As measured, TiNi (Pm-3m) has a bulk modulus of 140 GPa (B2). PBE+D3 predicts that B2 TiNi [Pm-3m] has a bulk modulus of 174 GPa. PBEsol predicts that Cu5Zr12N18 [P-62m] has a bulk modulus of 179 GPa. r2SCAN predicts that Ag3SF2 [Immm] has a bulk modulus of 76 GPa. r2SCAN gives YZr5N8 [Pmn2_1] a bulk modulus of 186 GPa. PBEsol gives NaK2F3 [I4/mmm] a bulk modulus of 35 GPa. r2SCAN gives La3PdAg [P-1] a bulk modulus of 42 GPa. r2SCAN predicts that MnCuZnGa [Pmmm] has a bulk modulus of 110 GPa. r2SCAN predicts that Y2NbRuSi2 [P-4m2] has a bulk modulus of 110 GPa.